Computed values

Formula	Symmetry	Method	Result
Cs2RbInO3	C2/m	r2SCAN+SOC	valence spin splitting 0.00 meV; valence spin splitting coefficient α 0.00 eV Å; conduction spin splitting 0.00 meV; conduction spin splitting coefficient α 0.00 eV Å
AlCaKTe₃	Cmcm, No. 63	r2SCAN+SOC	valence spin splitting 0.00 meV; valence spin splitting coefficient α 0.00 eV Å; conduction spin splitting 0.00 meV; conduction spin splitting coefficient α 0.00 eV Å
B₂Na₂O₆Pb	R3̄, No. 148	r2SCAN+SOC	valence spin splitting 0.00 meV; valence spin splitting coefficient α 0.00 eV Å; conduction spin splitting 0.00 meV; conduction spin splitting coefficient α 0.00 eV Å
InO₆Ra₂Ta	Fm3̄m, No. 225	r2SCAN+SOC	valence spin splitting 0.00 meV; valence spin splitting coefficient α 0.00 eV Å; conduction spin splitting 0.00 meV; conduction spin splitting coefficient α 0.00 eV Å
C₁₃H₁₅BrO₃	P2₁, No. 4	r2SCAN+SOC	valence spin splitting 4 meV; conduction spin splitting 0.00 meV
Na2AsTe2	P212121	r2SCAN+SOC	valence spin splitting 65 meV; conduction spin splitting 23 meV
PbH2F6	C2/c	r2SCAN+SOC	valence spin splitting 0.00 meV; valence spin splitting coefficient α 0.00 eV Å; conduction spin splitting 0.00 meV; conduction spin splitting coefficient α 0.00 eV Å
C₉H₁₃N₃OSSn	P2₁, No. 4	r2SCAN+SOC	valence spin splitting 0.00 meV; conduction spin splitting 0.00 meV
H₆K₂O₆Pt	P3̄, No. 147	r2SCAN+SOC	valence spin splitting 0.00 meV; valence spin splitting coefficient α 0.00 eV Å; conduction spin splitting 0.00 meV; conduction spin splitting coefficient α 0.00 eV Å
Cs2CeS3	Cmcm	r2SCAN+SOC	valence spin splitting 0.00 meV; valence spin splitting coefficient α 0.00 eV Å; conduction spin splitting 0.00 meV; conduction spin splitting coefficient α 0.00 eV Å
CdCl₆Na₂Pd	P1, No. 1	r2SCAN+SOC	valence spin splitting 0.00 meV; conduction spin splitting 1 meV
RbSSe₂Ti	P1̄, No. 2	r2SCAN+SOC	valence spin splitting 0.00 meV; valence spin splitting coefficient α 0.00 eV Å; conduction spin splitting 0.00 meV; conduction spin splitting coefficient α 0.00 eV Å
S₆ScY₃	P2₁/m, No. 11	r2SCAN+SOC	valence spin splitting 0.00 meV; valence spin splitting coefficient α 0.00 eV Å; conduction spin splitting 0.00 meV; conduction spin splitting coefficient α 0.00 eV Å
BrF₄Li	C2/c, No. 15	r2SCAN+SOC	valence spin splitting 0.00 meV; valence spin splitting coefficient α 0.00 eV Å; conduction spin splitting 0.00 meV; conduction spin splitting coefficient α 0.00 eV Å
CLiN	Pnma, No. 62	r2SCAN+SOC	valence spin splitting 0.00 meV; valence spin splitting coefficient α 0.00 eV Å; conduction spin splitting 0.00 meV; conduction spin splitting coefficient α 0.00 eV Å